formula	system	functional	electron-phonon resistivity at 300 K [μΩ cm]	measured
fcc Ir	+2.4% strain applied along the [001] axis	DFT (PBEsol)	4.7	unstrained Ir (Fm-3m): resistivity = 5.3 μΩ cm (298 K, near room temperature)